trigonal K2Al2Sb2O7 (space group P-3m1, No. 164) by DFT (r2SCAN) → Fröhlich α (electrons) 2.99, electron polaron binding energy 136 meV, electron-polaron mass m_pol 1.3 mₑ, valence-band Fröhlich constant 7.58, mean LO phonon frequency ω_LO 44 meV
monoclinic Sr2Al2GeO7 (space group P21, No. 4) by DFT (r2SCAN) → Fröhlich α (electrons) 2.39, electron polaron binding energy 139 meV, electron-polaron mass m_pol 0.72 mₑ, valence-band Fröhlich constant 9.18, mean LO phonon frequency ω_LO 57 meV
tetragonal Hf2RuPdSb2 (space group I-42d, No. 122) by DFT (r2SCAN) → Fröhlich α (electrons) 0.342, electron polaron binding energy 9.9 meV, electron-polaron mass m_pol 0.78 mₑ, valence-band Fröhlich constant 0.314, binding energy E_pol of a hole polaron 9.1 meV, mean LO phonon frequency ω_LO 29 meV
FeAs2 (space group Pnnm) by DFT (r2SCAN) → Fröhlich α (electrons) 0.372, electron polaron binding energy 15 meV, electron-polaron mass m_pol 1.4 mₑ, mean LO phonon frequency ω_LO 41 meV
orthorhombic ordered Ba1.5Sr0.5Si (space group Pmc21, No. 26) by DFT (r2SCAN) → Fröhlich α (electrons) 0.604, electron polaron binding energy 14 meV, electron-polaron mass m_pol 0.60 mₑ, valence-band Fröhlich constant 0.762, binding energy E_pol of a hole polaron 17 meV, hole-polaron mass m_pol 0.91 mₑ
cubic ordered Mg0.75Cd0.25S (space group P-43m, No. 215) by DFT (r2SCAN) → Fröhlich α (electrons) 0.845, electron polaron binding energy 40 meV, electron-polaron mass m_pol 0.30 mₑ, valence-band Fröhlich constant 2.08, binding energy E_pol of a hole polaron 99 meV, hole-polaron mass m_pol 2.5 mₑ
orthorhombic Ca2MgAsP (space group Cmc21, No. 36) by DFT (r2SCAN) → Fröhlich α (electrons) 0.930, electron polaron binding energy 32 meV, electron-polaron mass m_pol 0.48 mₑ, valence-band Fröhlich constant 1.53, binding energy E_pol of a hole polaron 54 meV, hole-polaron mass m_pol 1.8 mₑ
orthorhombic praseodymium scandate (space group Pnma, No. 62) by DFT (r2SCAN) → Fröhlich α (electrons) 3.10, electron polaron binding energy 230 meV, electron-polaron mass m_pol 3.5 mₑ, mean LO phonon frequency ω_LO 71 meV
monoclinic C2H3AgN4 (space group C2/c, No. 15) by r2SCAN+rVV10 and r2SCAN → Fröhlich α (electrons) 3.02, electron polaron binding energy 59 meV, electron-polaron mass m_pol 3.4 mₑ, valence-band Fröhlich constant 5.33, binding energy E_pol of a hole polaron 101 meV, mean LO phonon frequency ω_LO 19 meV